DFT results

Rb3HgCl5 (I4/mcm) | r2SCAN+rVV10 | energy above hull 28 meV/atom | cohesive energy 2.90 eV/atom | density 3.82 g/cm³ | formation energy with spin-orbit coupling -1.816 eV/atom
octachlorotrisilane (F-43c) | r2SCAN+rVV10 | energy above hull 23 meV/atom | cohesive energy 3.61 eV/atom | density 2.00 g/cm³
Hg3O2F2 (P21/c) | r²SCAN | energy above hull 30 meV/atom | cohesive energy 2.17 eV/atom | density 9.81 g/cm³ | formation energy with spin-orbit coupling -0.900 eV/atom
Na6AlF12 (R-3) | r²SCAN | energy above hull 32 meV/atom | cohesive energy 3.78 eV/atom | density 2.71 g/cm³
Ba3FeN3 (P63/m) | r²SCAN | energy above hull 0.0 meV/atom | density 5.36 g/cm³
nickel trifluoride (R-3) | r2SCAN+U | energy above hull 0.0 meV/atom | density 4.48 g/cm³
CoTeO4 (P21/c) | r2SCAN+U | energy above hull 0.0 meV/atom | density 6.18 g/cm³ | formation energy with spin-orbit coupling -1.247 eV/atom
C10H6N12O8 (P21/c) | r2SCAN+rVV10 | energy above hull 649 meV/atom | cohesive energy 4.71 eV/atom | density 1.88 g/cm³
Na2CeSbS4 (P2/m) | r²SCAN | energy above hull 33 meV/atom | cohesive energy 3.98 eV/atom | density 3.79 g/cm³ | formation energy with spin-orbit coupling -1.412 eV/atom
Sr3CdPdO6 (R-3c) | r²SCAN | energy above hull 0.0 meV/atom | cohesive energy 4.67 eV/atom | density 6.18 g/cm³
LaBiIn2Se4 (P2/m) | r2SCAN+rVV10 | energy above hull 158 meV/atom | cohesive energy 3.82 eV/atom | density 6.20 g/cm³ | formation energy with spin-orbit coupling -0.931 eV/atom
K2BeSnCl6 (R3) | r2SCAN+rVV10 | energy above hull 84 meV/atom | cohesive energy 3.47 eV/atom | density 2.25 g/cm³ | formation energy with spin-orbit coupling -1.758 eV/atom
RuCd2H6 (Fm-3m) | r²SCAN | energy above hull 8 meV/atom | cohesive energy 2.51 eV/atom | density 6.78 g/cm³
Ca2In3PaTe6 (C2/m) | r2SCAN+rVV10 | energy above hull 59 meV/atom | cohesive energy 3.85 eV/atom | density 5.81 g/cm³ | formation energy with spin-orbit coupling -0.993 eV/atom
PtInF6 (P-1) | r²SCAN | energy above hull 71 meV/atom | cohesive energy 3.69 eV/atom | density 6.35 g/cm³ | formation energy with spin-orbit coupling -2.034 eV/atom
PbRuF7 (P-1) | r2SCAN+rVV10 | energy above hull 0.0 meV/atom | cohesive energy 4.03 eV/atom | density 6.19 g/cm³ | formation energy with spin-orbit coupling -2.210 eV/atom
C8H15NO2 (P-1) | r2SCAN+rVV10 | energy above hull 76 meV/atom | cohesive energy 4.45 eV/atom | density 1.38 g/cm³
La2NiGaO6 (C2/m) | r2SCAN+U | energy above hull 27 meV/atom | density 7.15 g/cm³
KNaLaCl5 (C2/c) | r2SCAN+rVV10 | energy above hull 125 meV/atom | cohesive energy 4.05 eV/atom | density 2.46 g/cm³
lithium niobate (C2/c) | r²SCAN | energy above hull 54 meV/atom | cohesive energy 6.05 eV/atom | density 4.09 g/cm³; vs experiment: LiNbO3 (trigonal, R3c): density 4.64 g/cm³ (X-ray density)
NdCl3·6H2O (P2/c) | r2SCAN+rVV10 (remark: 4f levels left out) | energy above hull 0.0 meV/atom | density 2.42 g/cm³; vs experiment: density 2.282 g/cm³ (monoclinic)
TlLa3S6 (Cmc21) | r2SCAN+rVV10 | energy above hull 61 meV/atom | cohesive energy 5.30 eV/atom | density 5.02 g/cm³ | formation energy with spin-orbit coupling -1.946 eV/atom
Tl3BS4 (C2) | r2SCAN+rVV10 | energy above hull 66 meV/atom | cohesive energy 3.59 eV/atom | density 6.30 g/cm³ | formation energy with spin-orbit coupling -0.339 eV/atom
GdPuH2I4 (P-6m2) | r2SCAN+rVV10 | energy above hull 0.0 meV/atom | cohesive energy 3.61 eV/atom | density 6.91 g/cm³
NaLi2RhH6 (P-3m1) | r²SCAN | energy above hull 31 meV/atom | cohesive energy 2.79 eV/atom | density 2.09 g/cm³
Li2AgSbSe4 (I-4) | r2SCAN+rVV10 | energy above hull 36 meV/atom | cohesive energy 3.12 eV/atom | density 4.52 g/cm³ | formation energy with spin-orbit coupling -0.617 eV/atom
SnGe2F6 (C2/c) | r2SCAN+rVV10 | energy above hull 81 meV/atom | cohesive energy 4.13 eV/atom | density 4.38 g/cm³ | formation energy with spin-orbit coupling -2.250 eV/atom
LiTlPuCl5 (C2/c) | r2SCAN+U | energy above hull 47 meV/atom | density 4.25 g/cm³
CdAl4P4Se (R3m) | r²SCAN | energy above hull 32 meV/atom | cohesive energy 3.87 eV/atom | density 3.22 g/cm³
Na7NbP4 (Pmn21) | r²SCAN | energy above hull 0.0 meV/atom | cohesive energy 2.92 eV/atom | density 2.36 g/cm³
Cs3Nd2ErS6 (C2/m) | r2SCAN+rVV10 (remark: 4f levels left out) | energy above hull 8 meV/atom | density 4.85 g/cm³
LiVO(PO4)·2H2O (Cmce) | r2SCAN+U | energy above hull 16 meV/atom | density 2.65 g/cm³